DFT results

| compound | space group | theory | remark | result |
|---|---|---|---|---|
| tetragonal Bi₂MnCa | P4/nmm | LDA (VWN) | - | magnetic moment per formula unit 0.00 μB |
| NaPuO2 | C2/c | DFT (r2SCAN) | - | magnetic moment per formula unit 5.0 μB |
| orthorhombic CoNi₆O₈ | Immm | DFT (r2SCAN) | - | magnetic moment 1.00 μB/formula unit |
| orthorhombic GaPdCsSe₃ | Cmcm | r2SCAN+rVV10 | - | total magnetic moment per formula unit 0.00 μB |
| tetragonal Ir₄KO₈ | I4/m | DFT (PBE) | - | total spin moment 0.00 μB/formula unit |
| tetragonal Cu₂BiNaF₈ | I422 | r2SCAN+U | - | total spin moment 0.00 μB/formula unit |
| ZrSb | P213 | DFT (r2SCAN) | - | total magnetic moment 0.00 μB/formula unit |
| tetragonal MnCuF₆ | P4₂nm | DFT (r2SCAN) | another spin order may be lower | net moment 2.0 μB/formula unit |
| Lu5Cr3O12 | Pmc21 | r2SCAN+U | - | magnetic moment per formula unit 0.00 μB |
| trigonal VNbS₂Se₂ | P3̄m1 | r2SCAN+rVV10 | another spin order may be lower | magnetic moment 1.13 μB/formula unit |
| orthorhombic ZnSr₂Li₂ | Immm | r2SCAN+rVV10 | - | net magnetic moment per formula unit 0.00 μB |
| monoclinic FePtO₄H | P2₁ | r2SCAN+U | - | magnetic moment 0.00 μB/formula unit |
| rhombohedral CuGdO₂ | R3̄m | DFT (r2SCAN) | - | total spin moment 0.00 μB per formula unit |
| MnPtSb | F-43m | DFT (r2SCAN) | - | total magnetic moment 4.16 μB per formula unit |
| tetragonal Ga₅Pd | I4/mcm | DFT (PBEsol) | - | net magnetic moment 0.00 μB per formula unit |
| tetragonal ZrPS | P4/nmm | DFT (r2SCAN) | - | magnetic moment 0.00 μB/formula unit |
| orthorhombic In₃Ir | Pnma | DFT (r2SCAN) | - | net moment per formula unit 0.00 μB |
| rhombohedral manganese disulfide | R3̄m | rVV10 | other calculations of this phase find no net moment | total spin moment 2.95 μB/formula unit |
| cubic Fe₂Nb₄N | Fd3̄m | DFT (r2SCAN) | - | total spin moment per formula unit 4.82 μB |
| monoclinic TiCrCN | Pm | DFT (PBEsol) | - | magnetic moment per formula unit 0.00 μB |
| monoclinic ReZr₂Te₆ | C2/m | hybrid DFT (HSE06) | doubtful; another spin order may be lower | total magnetic moment per formula unit 1.91 μB |
| hexagonal Nb₅N₆ | P6₃/mcm | DFT (r2SCAN) | - | total spin moment 0.00 μB per formula unit |
| orthorhombic Ta₆₈CsS₈ | Cmmm | DFT (r2SCAN) | - | total magnetic moment 0.00 μB/formula unit |
| monoclinic Ga₂SiO₅ | P2₁/m | DFT (r2SCAN) | - | magnetic moment 0.00 μB per formula unit |
| rhombohedral MoTiC₂ | R3̄m | DFT (PBEsol) | - | magnetic moment 0.00 μB/formula unit |
| cubic Zn₁₂Cr | Im3̄ | DFT (r2SCAN) | not the ground state | net magnetic moment per formula unit 3.45 μB |
| rhombohedral FeRuO₃ | R3c | DFT (PBEsol) | another spin order may be lower | magnetic moment per formula unit 3.66 μB |
| rhombohedral TaHf₃C₄ | R3̄m | DFT (r2SCAN) | - | magnetic moment 0.00 μB/formula unit |
| cubic GaIn₃O₆ | Ia3̄ | DFT (r2SCAN) | - | total magnetic moment 0.00 μB/formula unit |
| rhombohedral OsCa₃LiO₆ | R3̄c | BLYP | in its own antiferromagnetic order | total magnetic moment 0.00 μB per formula unit |
| orthorhombic Ni₅PtFeMn | Amm2 | BLYP | another spin order may be lower | net moment per formula unit 9.46 μB |
| PbB2Se4 | P21/c | HSE06+D3 | - | magnetic moment per formula unit 0.00 μB |